According to r²SCAN, ReAg2F7 (C2/c) has a formation energy relative to the convex hull of 4 meV/atom, a cohesion energy of 3.86 eV atom⁻¹, a ρ_calc of 6.36 g/cm³ and an E_form (SOC) of -1.906 eV atom⁻¹.

At the HSE level, Sn3HgTe3Se (Amm2) shows a mean atomic volume of 31.6 Å3/atom.

At the r²SCAN level, Ir2WTa (P4/mmm) shows a volume-normalised absorption cross-section of a small spherical particle in water over 400–700 nm of 9.1 μm²/μm³ and a volume-normalised absorption cross-section of a small spherical particle in water over 700–1350 nm of 6.8 μm²/μm³.

According to r²SCAN, A15 AlV3 has a dω_max/dP of 4.0 cm-1/GPa, a mode gamma of the highest-energy phonon of 1.45, a lowest Grüneisen parameter among modes from 50 cm-1 upward of 0.76 and a bulk modulus of 128 GPa.

At the r²SCAN level, SnGa4Au3Ca2 (P-4m2) shows a bare conduction-electron plasma energy E_p of 5.38 eV, a lowest of the three principal unscreened plasma energies of 4.44 eV, a lowest plasmon frequency of 12.60 eV, a LSPR quality factor −ε′/ε″ (λ = 633 nm) of 0.15, a solar-weighted absorptance of an optically thick sample of 35 % and a visible light transmittance of a 10 nm film of 24 %.

At the r²SCAN level, ZnZr3 (Pm-3n) shows an elastic stiffness C11 of 191 GPa, an elastic stiffness C12 of 53.8 GPa and an elastic stiffness C44 of 46.5 GPa.

At the r²SCAN level, ScFe2C2 (Fddd) shows an interband contribution to ε_2 at 0.5 eV of 44, an interband contribution to ε_2 at 0.75 eV of 26, an interband contribution to ε_2 at 1 eV of 25, an interband contribution to ε_2 at 1.25 eV of 26, an interband contribution to ε_2 at 1.5 eV of 28 and an interband contribution to ε_2 at 2 eV of 18.

According to r²SCAN, Al2PNbO8 (Cmmm) has a direction-averaged hole mass m_h (harmonic mean) of 1.866 m_e.